Calculated properties

With HSE06, we obtain for magnesium replacing zirconium in Zr<sub>0.3333</sub>O<sub>0.6667</sub> glass (remark: this method failed its lab check; a learned potential made the glass) a standard deviation of the (0/-1) charge transition level above the VBM across sites of 0.47 eV, a standard deviation of the (-1/-2) charge transition level above the VBM across sites of 0.17 eV and a standard deviation of the (0/-2) charge transition level above the VBM across sites of 0.19 eV.